* AuIn₂ in Fm3̄m: revPBE unit cell volume (12 atoms) 309.7 Å³
* β-diboron trioxide in Cmc2₁: DFT (r2SCAN) unit cell volume 149.0 Å³, number of formula units Z 4
* TiW3Cu4 in I4mm: vdW-DF-cx unit cell volume (Z = 2) 222.4 Å³, volume per atom 13.90 Å³
* RbAgHfTe₃ in P2₁/m: r²SCAN+rVV10 unit cell volume 381.5 Å³, number of formula units Z 2
* gallium(III) antimonide: DFT (PBEsol) unit cell volume 228.6 Å³, number of atoms in the cell 8
* SrCaSmBiO6 in Pc: r²SCAN+rVV10 unit cell volume 287.6 Å³, number of formula units Z 2
* Bh CoPt: DFT (r2SCAN) unit cell volume 26.74 Å³, number of atoms in the cell 2, volume per atom 13.37 Å³
* Pt₇Ni₂ in P3̄1m: r²SCAN+rVV10 unit cell volume (9 atoms) 129.4 Å³
* NbV2P in Cmcm: PET-OMat-S (machine-learned potential) unit cell volume (16 atoms) 227.4 Å³
* ilmenite sodium metabismuthate in R3̄: vdW-DF3-opt2 unit cell volume (hexagonal axes, Z = 6) 435.9 Å³
* HoCCl₆ in P2/m: r²SCAN+rVV10 unit cell volume 437.9 Å³, number of formula units Z 2
* PbGe₇ in P3m1: optB86b-vdW unit cell volume (8 atoms) 208.2 Å³